DFT results

HfAu2Zn (Fm-3m, #225) | DFT-r2SCAN | mean Bader effective charge QB of Hf: 1.87 e | mean Bader effective charge QB of Au: -1.13 e | mean Bader effective charge QB of Zn: 0.39 e
YPdPtSn (F-43m) | DFT-r2SCAN | plasma frequency: 5.27 eV | root mean square (RMS) electron velocity on the Fermi surface: 6.89 ×10⁵ m/s | λ × ρ0: 12.9 ×10⁻¹⁶ Ω m²
Ba3GdLuS6 (R-3c, #167) | r²SCAN+rVV10 | Ba 5p orbital occupancy per atom: 6.0 | occupied Ba 5p band centre relative to the VBM: -11.84 eV | Gd 5d orbital occupancy per atom: 1.8 | Gd 4f orbital occupancy per atom: 7.1 | occupied Gd 4f band centre relative to the VBM: -4.00 eV | Lu 5d orbital occupancy per atom: 2.0
MgPd2Sb (Fm-3m) | DFT-r2SCAN | Fermi-level density of states g(EF) in the presence of SOC: 0.30 per eV per atom
AlO (Imm2), -2% biaxial strain in the (010) plane | DFT-r2SCAN | V/N: 14.2 Å3/atom
Fe3B7O13I (F-43c, #219) | r²SCAN+U | maximum sphere-projected spin moment: 3.45 μB | mean spin splitting ⟨ΔEs⟩ of the filled bands (topmost 1 eV): 0.011 eV | average spin splitting in the lowest 1 eV of unoccupied states: 0.009 eV | energy of the lowest competing magnetic order relative to the lowest altermagnetic order: 5.3 meV per magnetic atom
GaAs, tungsten at an interstitial site (W_i) | r²SCAN with HSE06 band edges | full width at half maximum of the emission band at 300 K for hole capture at charge 0: 0.23 eV
MnCr5N3 (Cm, #8) | DFT-PBEsol | theoretical density: 7.07 g/cm³ | energy above the convex hull of competing phases: 19 meV per atom | D(EF): 0.95 per eV per atom
RuPS (P21, #4) | r²SCAN shifted to the HSE06 gap | n (λ = 589 nm, E nearly ⊥ bc): 4.24 | index of refraction at 589 nm for light polarized 5° from the c-axis: 4.44 | refractive index n along [010] at λ = 589 nm: 4.72
LaRhCuSn2 (P4/nmm, #129) | DFT-r2SCAN | DOS at EF: 0.47 per eV per atom
BaCoRhAs2 (I-4m2, #119) | DFT-r2SCAN | theoretical electronic band gap: 0.00 eV
Mn2PtSe6 (C2/m, #12) | r²SCAN+rVV10 | Mn a-axis RMS displacement at 298 K: 0.102 Å | rms displacement of Mn along the b axis at 298 K: 0.086 Å | rms displacement of Mn along c at 298 K: 0.103 Å | Pt a-axis RMS displacement at 298 K: 0.094 Å | rms displacement of Pt along the b axis at 298 K: 0.070 Å | rms displacement of Pt along c at 298 K: 0.087 Å